ThP2S6 (space group P42/m) by r2SCAN+rVV10 => formation enthalpy -0.99 eV/atom
Ca2AlNbO6 (space group P21/c) by r²SCAN => formation enthalpy -3.30 eV/atom
pyrite-type RuO2 by r2SCAN0 => formation enthalpy -1.18 eV/atom [measured: RuO2 (P42/mnm): formation enthalpy -305 kJ/mol]
AuSe2O5 (space group C2/c) by r2SCAN+rVV10 => formation enthalpy -0.56 eV/atom
Mg4ScS5 (space group No. 139) by r²SCAN => formation enthalpy -1.73 eV/atom
MgCu2GeSe4 (space group No. 121) by GGA-PBEsol => formation enthalpy -0.46 eV/atom
Ca2Rh2Al (space group No. 15) by r²SCAN => formation enthalpy -0.67 eV/atom
SrAu3 (space group No. 166) by r²SCAN => formation enthalpy -0.58 eV/atom
Sr2CuIn3 (space group No. 69) by r²SCAN => formation enthalpy -0.42 eV/atom
C9H13NO3 (space group No. 2) by r2SCAN+rVV10 => formation enthalpy -0.36 eV/atom
Rh2Co5Ni (space group No. 160) by GGA-PBEsol => formation enthalpy 0.08 eV/atom
CaFe2CmO6 (space group No. 2) by r2SCAN+U => formation enthalpy -2.47 eV/atom
Cu3ZnW4O16 (space group No. 1) by r²SCAN => formation enthalpy -1.88 eV/atom
TbRhH3 (space group No. 63) by r²SCAN => formation enthalpy -0.71 eV/atom
Ti4VMn (space group No. 12) by r²SCAN => formation enthalpy 0.01 eV/atom
PbSiTeO6 (space group No. 149) by r²SCAN => formation enthalpy -1.77 eV/atom